{"compound": "La2Zr2BiPb", "space_group": "Imma", "method": "GGA-PBEsol", "cell volume [Å³]": 685.4, "number of formula units Z": 4}
{"compound": "Zr₃SnO₈", "space_group": "No. 8", "method": "PET-OMat-S+D3(BJ) (machine-learned potential)", "cell volume (24 atoms) [Å³]": 355.2}
{"compound": "Ag₄SiGeS₆", "space_group": "No. 8", "method": "HSE06", "cell volume [Å³]": 530.4, "number of atoms in the cell": 24}
{"compound": "Ti₂CF₂ MXene", "method": "GGA-PBEsol", "cell volume [Å³]": 59.80, "number of formula units Z": 1}